formula	space group	method	mean electron mass by G0W0 [mₑ]
ZnSiAsP	I2$_{1}$2$_{1}$2$_{1}$	G0W0@r2SCAN, with spin-orbit coupling where it matters, averaged at 300 K, over all directions	0.408
c-In$_{2}$O$_{3}$	-	G0W0@r2SCAN, with spin-orbit coupling where it matters, averaged at 300 K, over all directions	0.207